DFT results

| compound | symmetry | theory | net spin moment [μ_B/atom] |
|---|---|---|---|
| Sr₃Gd₄O₉ | R3, rhombohedral | r²SCAN | 0.00 |